Computed values

Ti₃Si₂ (P4/mbm)
functional: r2SCAN
net magnetic moment: 0.00 μB/formula unit

BaCaPd₄ (F4̄3m)
functional: r2SCAN
net magnetic moment: 0.00 μB/formula unit

Ca₃Ni₇Pt₂ (R3̄m)
functional: r2SCAN
net magnetic moment: 3.0 μB/formula unit

BiGaO₄ (Cmmm)
functional: r2SCAN
net magnetic moment: 0.00 μB/formula unit

CsSc3Zr4N8 (P2/m)
functional: r2SCAN+rVV10
net magnetic moment: 0.00 μB/formula unit

Sr₄GeP (P4/mmm)
functional: r2SCAN
net magnetic moment: 0.85 μB/formula unit

B20-type manganese monogermanide
functional: AM05
remark: other calculations of this phase find no net moment
net magnetic moment: 1.89 μB/formula unit

aluminum arsenate (AlAsO₄) (I4̄)
functional: r2SCAN+rVV10
net magnetic moment: 0.00 μB/formula unit

CrNbO₃ (R3̄c)
functional: PBEsol
remark: another spin order may be lower
net magnetic moment: 4.59 μB/formula unit

Ni₂Li (P3̄m1)
functional: mBEEF
remark: doubtful; another spin order may be lower
net magnetic moment: 1.19 μB/formula unit

VMnP (Pnma)
functional: r2SCAN
net magnetic moment: 0.00 μB/formula unit

Mn₂FeN₃ (C2/c)
functional: r2SCAN
net magnetic moment: 0.00 μB/formula unit

Pt₄V₂O₉ (C2/c)
functional: r2SCAN+U
net magnetic moment: 0.00 μB/formula unit

Fe₃Pt₂PdNi₆ (Pmm2)
functional: PBEsol
remark: another spin order may be lower
net magnetic moment: 13.73 μB/formula unit

RbZn₂(BO₃)F₂ (R32)
functional: r2SCAN+rVV10
net magnetic moment: 0.00 μB/formula unit

Ta₄MoS₁₀ (Cmcm)
functional: r2SCAN+rVV10
remark: the magnetic order is undecided
net magnetic moment: 1.93 μB/formula unit